Calculated properties

compound  space group  functional  remark  result
Cd3SSe2  Immm, no. 71  PBEsol  -  volume of the unit cell (12 atoms) 256.8 Å³
Mg4Pd3In  P4/mmm, no. 123  r²SCAN  -  volume of the unit cell (Z = 1) 136.8 Å³; volume per atom 17.10 Å³
KAu(SH)2  C2, no. 5  r2SCAN+rVV10  -  volume of the unit cell (12 atoms) 261.6 Å³; volume per atom 21.80 Å³
Ti3Si  Cmcm, no. 63  PET-OMat-S (machine-learned potential)  -  volume of the unit cell 249.3 Å³; number of atoms in the cell 16
La11Rh4Ag9  Cmmm, no. 65  r²SCAN  -  volume of the unit cell 1230 Å³; number of formula units Z 2
CaZrO3  R-3c, no. 167  r2SCAN+rVV10  -  volume of the unit cell (hexagonal axes) 391.8 Å³; number of atoms in the cell 30
SrCaAsBr  P4/mmm, no. 123  PBE  -  volume of the unit cell (4 atoms) 120.0 Å³
ZnTiPt6  P4/mmm, no. 123  r2SCAN-L  -  volume of the unit cell 121.8 Å³; number of atoms in the cell 8
Al5P2As3  I-4m2, no. 119  LDA  -  volume of the unit cell 427.3 Å³; number of formula units Z 2; volume per atom 21.36 Å³
CrAs2O7  P21/c, no. 14  r2SCAN+U  -  volume of the unit cell (40 atoms) 533.6 Å³
CaCoPtO6  P312, no. 149  PET-OMat-S (machine-learned potential)  -  volume of the unit cell (Z = 1) 112.1 Å³
C5H5F3GaN  P21/c, no. 14  HSE06+D3(BJ)  -  volume of the unit cell (60 atoms) 651.7 Å³
CsRb3Au2HCl  Pm  PBEsol  -  volume of the unit cell 294.8 Å³; number of formula units Z 1
GaB2As2Sb  I-4m2  PBEsol  -  volume of the unit cell (Z = 2) 215.0 Å³
Ti4O  Pmmm, no. 47  r²SCAN  -  volume of the unit cell (15 atoms) 211.8 Å³
Hf3TiO8  Amm2, no. 38  PBE  -  volume of the unit cell (24 atoms) 265.8 Å³
Ca3Tl2Cd  P-3m1  LDA  -  volume of the unit cell (6 atoms) 156.3 Å³; volume per atom 26.06 Å³
Al5P4Sb  R3m  r²SCAN  -  volume of the unit cell (hexagonal axes) 664.2 Å³; number of formula units Z 3
Mo3Si4  I4/mmm, no. 139  HSE06  -  volume of the unit cell 189.5 Å³; number of formula units Z 2
B2 AuMg  Pm-3m, no. 221  PBEsol  -  volume of the unit cell 34.56 Å³; number of formula units Z 1
AlSb  Pa-3, no. 205  PBEsol  -  volume of the unit cell 425.0 Å³; number of atoms in the cell 16; volume per atom 26.56 Å³
NiCu2Al  I4/mmm, no. 139  EAM (force field)  doubtful: it relaxed to a cell whose proportions differ from the given one's by over 8%  volume of the unit cell (8 atoms) 103.3 Å³
MgGeP2O8  C2/m  r²SCAN  -  volume of the unit cell (Z = 2) 251.0 Å³
Ga2AlP2As  I-4m2, no. 119  r2SCAN-L  -  volume of the unit cell (Z = 2) 253.7 Å³; volume per atom 21.14 Å³
NaYbF3  Pm-3m, no. 221  r2SCAN+rVV10  -  volume of the unit cell (Z = 1) 78.26 Å³
EuFCl  P4/nmm, no. 129  PET-OMat-S (machine-learned potential)  -  volume of the unit cell 119.6 Å³; number of atoms in the cell 6; volume per atom 19.93 Å³
LaNiGa3  I4mm  HSE06  -  volume of the unit cell 188.3 Å³; number of atoms in the cell 10
HgZn3S2Se2  Cmm2, no. 35  HISS  -  volume of the unit cell 359.7 Å³; number of formula units Z 2
Ag2CuNTe4  P-421m, no. 113  r2SCAN+SOC  -  volume of the unit cell (Z = 2) 410.8 Å³; volume per atom 25.67 Å³
ScSi2  I41/amd, no. 141  r²SCAN  -  volume of the unit cell 207.0 Å³; number of atoms in the cell 12
Sc2AsP  P4/mmm, no. 123  LDA  -  volume of the unit cell 73.95 Å³; number of formula units Z 1
SrTeF6  C2/m, no. 12  HSE06  -  volume of the unit cell 362.4 Å³; number of atoms in the cell 16